| Compound | Symmetry | Functional | r2SCAN electron-phonon resistivity at 300 K in the lowest-resistivity direction, including any SOC correction [μΩ cm] |
|---|---|---|---|
| Ba3Pd4As4 | #47 | r²SCAN | 34.83 |